Simulation summary

* ordered Hf₀.₅Ti₀.₅S₂ (Pc, monoclinic): PBEsol conventional cell volume (12 atoms) 214.9 Å³